HSE06 run on YAm₃N₄ (#65) finished: calculated gap of one spin = 1.86 eV
r2SCAN run on B2 RhGa (Pm-3m) finished: density = 10.59 g/cm³, energy above competing phases = -59 meV/atom, cohesive energy = 4.87 eV/atom, states at Fermi level = 0.30 per eV per atom
r²SCAN+rVV10 run on R-3m Sr2NBr(10-14) on Fm-3m PbS(110) finished: work of separation = 0.725 J/m², shortest distance across = 2.35 Å, interface dipole = -1.58 eV
r2SCAN run on amorphous Fe₀.₄₉Co₀.₂₇Ta₀.₁₈B₀.₀₆ (remark: a learned potential made the glass) finished: harmonic heat capacity (500 K) = 0.313 J/(g K), harmonic heat capacity (600 K) = 0.317 J/(g K)
r²SCAN+U run on MgFeRhO₄ (#91) finished: field gradient Vzz (Mg) = -0.094 ×10²¹ V/m², field gradient's asymmetry (Mg) = 0.79, quadrupole coupling size (Mg) = 0.453 MHz, highest NQR line (Mg) = 0.124 MHz, field gradient Vzz (Fe) = -2.55 ×10²¹ V/m², field gradient's asymmetry (Fe) = 0.85
r2SCAN run on ScHf₂Rh (#71) finished: states at Fermi level with spin-orbit coupling = 0.63 per eV per atom, cohesive energy with spin-orbit coupling = 5.80 eV/atom
r²SCAN+rVV10 run on Y₂PdTe (#63) (remark: metallic, and in good metals electrons carry most of the heat) finished: bulk over shear modulus = 2.30, longitudinal sound speed = 4.17 km/s, transverse sound speed = 2.19 km/s, mean sound speed = 2.45 km/s, Debye temperature = 247 K, minimum lattice thermal conductivity = 0.55 W/(m K)
r2SCAN run on Ca₃AlP₃ (#62), at 300 K finished: lattice thermal conductivity within one 100 nm grain (a) = 1.6 W/(m K), lattice thermal conductivity within one 100 nm grain (b) = 4.1 W/(m K), lattice thermal conductivity within one 100 nm grain (c) = 1.8 W/(m K)
r²SCAN+U run on Mg₃₀NiVO₃₂ (#123) finished: rms displacement at 298 K (Mg, c) = 0.063 Å, rms displacement at 298 K (Mg, perpendicular to c) = 0.063 Å, rms displacement at 298 K (Ni, c) = 0.059 Å, rms displacement at 298 K (Ni, perpendicular to c) = 0.058 Å, rms displacement at 298 K (V, c) = 0.053 Å, rms displacement at 298 K (V, perpendicular to c) = 0.053 Å
TPSS run on FeNiP (#189) finished: calculated band gap = 0.0 eV
r2SCAN run on Ti₂CuAl₃ (#156) finished: lowest optical phonon at the zone centre (negative if imaginary) = 71.22 cm⁻¹
r2SCAN run on FeCoPd2 (P4/mmm) finished: calculated band gap = 0.0 eV
r2SCAN run on RbPt₂S₃ (#166), at 300 K finished: median free path (heat carriers) = 17 nm, median speed (heat carriers) = 1.7 km/s, median lifetime (heat carriers) = 10 ps
r2SCAN run on Ba₃Zn₄In₂ (#12) finished: reflectance (450 nm) = 46 %, reflectance (550 nm) = 49 %, reflectance (633 nm) = 58 %, reflectance (650 nm) = 59 %
HSE06 with spin–orbit coupling run on Na₃TaF₈ (sodium octafluorotantalate) (#15), holes (remark: The holes are so heavy that they may hop rather than move in bands, which the calculation assumes) finished: Seebeck coefficient at 900 K (doping 1e+18 per cm³) = 854 μV/K, Seebeck coefficient at 900 K (doping 1e+19 per cm³) = 656 μV/K, Seebeck coefficient at 900 K (doping 1e+20 per cm³) = 457 μV/K, Seebeck coefficient at 900 K (doping 1e+21 per cm³) = 257 μV/K
HSE06 with spin–orbit coupling run on In0.1875Ga0.8125P/Al0.3125Ga0.6875As0.8125P0.1875 on GaAs(001) finished: electron barrier from the first layer into the second = 0.146 eV, hole barrier from the first layer into the second = -0.130 eV, calculated first layer's gap = 1.849 eV, calculated second layer's gap = 1.864 eV
r2SCAN run on La₂NiS (#63) finished: electrons per atom (filled shells, La 5d) = 2.2, band centre from the Fermi level (filled shells, La 5d) = -2.44 eV, electrons per atom (filled shells, La 4f) = 0.2, band centre from the Fermi level (filled shells, La 4f) = -2.08 eV, electrons per atom (filled shells, Ni 3d) = 8.9, band centre from the Fermi level (filled shells, Ni 3d) = -1.74 eV
r2SCAN run on Tm2O2S (P-3m1) finished: electronic permittivity = 4.72, ionic permittivity = 8.12, refractive index = 2.17, birefringence = 0.013, reflectance below the gap = 0.137, electronic polarisability = 10.2 Å³ per formula unit
r²SCAN+U run on SrScPuO₆ (#163) finished: energy above hull = 74 meV/atom, density = 5.73 g/cm³
PET-OMat-S+D3(BJ) (machine-learned potential) run on orthorhombic strontium tin oxide (#62), +1.8% shear strain between [001] and [010] finished: energy relative to the unstrained cell = 1.065 meV/atom, shear stress = 1.397 GPa
r2SCAN run on AgPtTeO₆ (#15) finished: energy above hull = 0.0 meV/atom, cohesive energy = 3.80 eV/atom, density = 7.73 g/cm³, formation energy with spin-orbit coupling = -0.705 eV/atom
r2SCAN run on Hf₂FeGe (#11) finished: Neel temperature = 491 K, mean field temperature = 689 K, Curie Weiss temperature = -590 K, magnon bandwidth = 351 meV, fastest magnon speed = 120 km/s
r2SCAN run on monoclinic nickel diphosphide finished: distance to the next valence band = 0.48 eV
r2SCAN run on Zr₃Ti₄As₄ (#71) finished: absorption of a small sphere in water (400 to 700 nm) = 15 μm²/μm³, absorption of a small sphere in water (700 to 1350 nm) = 5.0 μm²/μm³